Task: estimate the r2SCAN meta-GGA result for a (10-10) slab of Ta3AlC2 MAX phase (a half-occupied layer of TaAl termination above TaC).
Answer: mean of the two principal surface stresses (tension positive) 1.3 N/m

Task: estimate the r2SCAN+rVV10 result for amorphous Mg44Al34B14Si8 oxide (remark: a learned potential made the glass).
Answer: optical relative permittivity ε_opt 2.68 and static dielectric constant ε_0 7.99

Q: What does r2SCAN shifted to the HSE06 gap give for K4P4O8N4H4·4H2O [P21/c]?
A: The refractive index extrapolated to infinite wavelength is 1.54, the optical dielectric constant is 2.36, the refractive index at 589 nm is 1.55, the long-wavelength Δn is 0.018, the birefringence at a wavelength of 589 nm is 0.018 and the Abbe number is 73.

Task: estimate the r2SCAN with HSE06 band edges result for the point defect V_B in BaZr(BO3)2 [R-3] (in the growth limit that most favours this defect).
Answer: defect formation energy at mid-gap 2.30 eV

Q: What does r2SCAN meta-GGA give for Li2Sn(OH)6 [P21/c]?
A: The conduction-band density-of-states effective mass is 0.50 mₑ, the N_c at 300 K is 8.8e+18 per cm³, the splitting between the lowest and second-lowest conduction bands is 1.41 eV, the hole effective mass m_h* is 7.6 mₑ, the density-of-states mass m_d* for holes is 7.0 mₑ and the effective density of states for holes at T = 300 K is 4.6e+20 per cm³.

Task: estimate the r2SCAN meta-GGA result for Ca2BiVO6 [Cmc21].
Answer: powder d_eff 1.88 pm/V, maximum SHG coefficient d for parallel pump and harmonic polarizations 3.98 pm/V and Miller's rule coefficient Δ 0.081 pm/V

Q: What does HSE06 hybrid DFT give for Cd2PbSb2 [P-3m1]?
A: The theoretical E_gap is 0.33 eV.

Q: What does HSE06 hybrid DFT give for OsSnPb [Ima2]?
A: The volume is 20.4 A^3/atom.

Task: estimate the r2SCAN with HSE06 band edges result for the point defect Fe_Li in Li4SeO5 [C2/c] (Wyckoff site 8f, x = 0.2, y = 0.34, z = 0.15) (remark: further charges may be stable).
Answer: emission linewidth at 300 K for electron capture by the +2 charge state 0.61 eV

Task: estimate the r2SCAN meta-GGA result for BaPt2Cu [R-3m].
Answer: interband imaginary permittivity ε″ at 3 eV 7.9 and interband imaginary permittivity ε″ at 5 eV 5.9

Q: What does r2SCAN meta-GGA give for the point defect Sn_Sb^{0} in Cd2Sn2As3Sb [C2] (calculated in a cell of 32 atoms) (remark: doubtful)?
A: The net magnetic moment of the simulation cell (spin only) is 0.222 μB and the largest on-site spin moment is 0.058 μB.

Q: What does r2SCAN meta-GGA give for In on a BAs(001) substrate?
A: The γ_int is 0.32 J/m².

Q: What does r2SCAN + spin-orbit coupling give for electrons in Cs2SnAs2 [Ibam]?
A: The thermoelectric power at 300 K and a carrier density of 1e+18 cm⁻³ is -670 μV/K, the thermoelectric power at 300 K and a carrier density of 1e+19 cm⁻³ is -472 μV/K, the thermoelectric power at 300 K and a carrier density of 1e+20 cm⁻³ is -277 μV/K and the thermoelectric power at 300 K and a carrier density of 1e+21 cm⁻³ is -101 μV/K.

Task: estimate the r2SCAN meta-GGA result for Ba2AlAmO5 [P21].
Answer: distance to the convex hull 3 meV per atom, cohesive energy per atom 5.82 eV/atom, ρ 6.97 g/cm³ and heat of formation with spin-orbit effects included -3.149 eV/atom

Q: What does r2SCAN+rVV10 give for C6H8N2O3 [P-1]?
A: The conduction-band density-of-states effective mass is 7.5 mₑ, the N_c at 300 K is 5.2e+20 per cm³, the splitting between the lowest and second-lowest conduction bands is 0.07 eV, the hole effective mass m_h* is 3.8 mₑ, the density-of-states mass m_d* for holes is 5.7 mₑ and the effective density of states for holes at T = 300 K is 3.4e+20 per cm³.

Q: What does LAK give for KCuAl2Se4 [I-4] (remark: doubtful: it includes the strain energy of another functional's geometry)?
A: The E_f is -0.89 eV/atom.

Q: What does r2SCAN+DMFT at 600 K with a fixed double counting give for TiCrSn4 [P6222] (double counting: fixed, bands: r2scan, kelvin: 600)?
A: The proportion of states on the magnetic ions at the poorer edge of the DMFT band gap, defined as 0 if the gap is absent or set by a broad band is 0.00 %.

Q: What does the study of a defect (r2SCAN, against HSE06's band edges) give for the point defect Br_i in n = 3 Ruddlesden–Popper Sr4Ti3O10?
A: The ΔH_f of the defect at E_F = E_VBM + E_g/2 in its most favorable growth limit is 5.19 eV and the interstitial formation energy at mid-gap (elemental reference) is 4.05 eV.

Task: estimate the r2SCAN meta-GGA result for TiRh6Ga [P4/mmm].
Answer: unscreened plasma energy of the conduction electrons 4.49 eV, minimum principal-axis bare plasma energy ħω_p,min 4.41 eV, lowest plasmon energy 10.78 eV, plasmonic figure of merit −ε′/ε″ at 633 nm 0.17, opaque-surface solar absorptance α_sol 31 % and luminous transmittance of a 10 nm thick film 11 %

Q: What does r2SCAN+rVV10, against HSE06's band edges give for the point defect Rb_Ra in Ra4GeSiS8 [Pmc21]?
A: The acceptor transition level relative to the valence band maximum is 0.72 eV, the trap depth of the deepest defect level, relative to the nearest band edge is 0.72 eV, the defect emission peak energy is 2.09 eV and the classical capture barrier height in the configuration coordinate diagram is 1.29 eV.

Task: estimate the r2SCAN+rVV10 result for γ-GeSe [P63mc] (at 600 K).
Answer: median free path of the heat carriers 15 nm, v_median of heat-carrying phonons 1.9 km/s and median heat-carrier lifetime 6.1 ps

Q: What does r2SCAN meta-GGA give for a (10-11) slab of Ca3SeS2 [P-3m1] (a half-occupied layer of Ca termination above S, Ca and Se)?
A: The theoretical E_g,surf is 2.56 eV.

Q: What does r2SCAN meta-GGA give for the point defect V_O^{0} in LaYCu2O2Te2 [P4mm] (μ_O at the O-rich limit)?
A: The defect formation energy is 6.62 eV.

Task: estimate the r2SCAN meta-GGA result for ScFe4Al8 [I4/mmm].
Answer: bulk modulus 123 GPa

Task: estimate the r2SCAN+rVV10 result for Sb8O9 [R3m].
Answer: ρ 5.44 g/cm³, energy relative to competing phases 109 meV per atom and cohesive energy per atom 3.96 eV/atom

Task: estimate the r2SCAN meta-GGA result for Sr2PtScO6 [Fm-3m].
Answer: E_f -2.51 eV/atom

Task: estimate the SCAN result for AgNbO3 [Pbcm].
Answer: E_f -2.08 eV/atom

Task: estimate the r2SCAN shifted to the HSE06 gap result for K2CrWN4 [P1].
Answer: refractive index extrapolated to infinite wavelength 2.71, optical dielectric constant 7.34, refractive index at 589 nm 3.53, long-wavelength Δn 0.026, birefringence at a wavelength of 589 nm 0.353 and direct absorption edge (α = 1 μm⁻¹) 1.89 eV

Task: estimate the HSE06 hybrid DFT result for Hg2ReF6 [Cmmm].
Answer: theoretical E_gap 0.00 eV

Q: What does r2SCAN meta-GGA give for Na6Mg2(CO3)4(SO4) [Fd-3] (at 300 K)?
A: The median free path of the heat carriers is 17 nm, the v_median of heat-carrying phonons is 3.2 km/s and the median heat-carrier lifetime is 3.5 ps.

Q: What does r2SCAN+rVV10 give for K6CoS4 [P63mc]?
A: The V_zz(Co) is -0.63 ×10²¹ V/m², the η of the EFG at Co is 0.00, the magnitude of C_Q(Co) is 6.35 MHz and the highest zero-field quadrupole resonance frequency of the Co nuclei is 1.36 MHz.

Q: What does DFT (PBEsol) give for a (110) slab of CoAgCu4 [P4mm] (5.5 Å thin film)?
A: The work function Φ is 4.64 eV.